First-principles data

With r2SCAN+rVV10, we obtain for ordered LiBaAs<sub>0.5</sub>P<sub>0.5</sub> [P-6m2] a hole mass (in the ab plane) of 0.58 m_e and a hole mass (along c) of 0.60 m_e.
With r2SCAN, we obtain for tantalum sulfide (Ta<sub>3</sub>S<sub>4</sub>) [P6<sub>3</sub>/m] a field gradient Vzz (Ta) of -8.02 ×10²¹ V/m², a field gradient's asymmetry (Ta) of 0.17, a quadrupole coupling size (Ta) of 615 MHz and a highest NQR line (Ta) of 131 MHz.
With r2SCAN shifted to the HSE06 gap, we obtain for barium palladium scandium selenide (BaPdSc<sub>2</sub>Se<sub>4</sub>) [Cmcm] a computed onset above band gap of 0.18 eV, an onset of direct absorption at 10 per μm of 2.15 eV, a direct absorption at 589 nm of 8.8 per μm and an efficiency of an ideal solar cell 0.5 μm thick by direct absorption of 27.3 %.
Calculations on p-type transport in terbium gold germanide (TbAuGe) [P6<sub>3</sub>mc] with r2SCAN + spin-orbit coupling (remark: The undoped crystal's own electrons and holes change the coefficient by 10 μV/K or more up to 10²⁰ per cm³ at 300 K, up to 10²⁰ at 600 K and up to 10²⁰ at 900 K, and the second set's often at heavier doping and lower temperature too. Those values, of which some even have their sign reversed, hang on the overlap, and on giving electrons and holes the same relaxation time. r2SCAN can close a real gap. In the DFT code and without spin-orbit coupling, HSE06 gives these bands no gap) yield a Seebeck coefficient at 900 K (doping 1e+18 per cm³) of -13 μV/K, a Seebeck coefficient at 900 K (doping 1e+19 per cm³) of -12 μV/K, a Seebeck coefficient at 900 K (doping 1e+20 per cm³) of -2 μV/K and a Seebeck coefficient at 900 K (doping 1e+21 per cm³) of 44 μV/K.